Simulation summary

Compound  Space group  Theory  Position of the reflectivity dip [nm]  Reflectivity at the dip wavelength [%]
hexagonal SrIrAl9  P6_3/mmc  DFT (r2SCAN)  660  62